- DyMgIn intermetallic (P-62m): r²SCAN with spin–orbit coupling (remark: The undoped crystal's own electrons and holes change the coefficient by 10 μV/K or more up to 10²⁰ per cm³ at 300 K, up to 10²¹ at 600 K and up to 10²¹ at 900 K, and the second set's often at heavier doping and lower temperature too. Those values, of which some even have their sign reversed, hang on the overlap, and on giving electrons and holes the same relaxation time. r2SCAN can close a real gap. In the DFT code and without spin-orbit coupling, HSE06 gives these bands no gap) intrinsic thermopower at 300 K with a scattering rate proportional to the density of states 6 μV K⁻¹, intrinsic thermopower at 600 K with a scattering rate proportional to the density of states 10 μV K⁻¹, intrinsic thermopower at 900 K with a scattering rate proportional to the density of states 9 μV K⁻¹
- CoPd2Se2 (Ibam): r2SCAN elastic stiffness constant C44 44.5 GPa, elastic stiffness constant C55 40.5 GPa, elastic stiffness constant C66 44.2 GPa
- rhombohedral iron(III) fluoride, 600 K: r²SCAN+U cubic anharmonicity of the forces at classical thermal amplitudes as a percentage of the harmonic term 28, four-phonon percentage of the total scattering rate of heat-carrying phonons 20, off-diagonal contribution to lattice thermal conductivity in percent 20
- Mo3SnN (Pm-3m): r2SCAN mean atoms-in-molecules (AIM) charge on Mo 0.62 e, mean atoms-in-molecules (AIM) charge on Sn -0.26 e, mean atoms-in-molecules (AIM) charge on N -1.59 e
- Cr8O21 (P-1): r²SCAN+U site magnetic moment (max.) 2.27 μB, saturation magnetization 0.00 T, lowest energy among non-FM spin configurations, referenced to FM -15 meV per magnetic atom
- Sc4Co5Al intermetallic (P4/mmm): r2SCAN elastic stiffness constant C11 200 GPa, elastic stiffness constant C12 63.4 GPa, elastic stiffness constant C13 53.7 GPa, elastic stiffness constant C33 228 GPa, elastic stiffness constant C44 60.6 GPa, elastic stiffness constant C66 86.1 GPa
- silver nickel gold oxide AgNi2AuO4 (P-6m2): r²SCAN+U ρλ along the worst axis 28.7 ×10⁻¹⁶ Ω m², current spin polarization 80 %
- orthorhombic BeSiN2 (010) on tetragonal SnO2 (100), fit 2: r²SCAN+rVV10 with HSE06 band edges VBM of the film relative to the substrate 1.11 eV, CBM of the film relative to the substrate 4.76 eV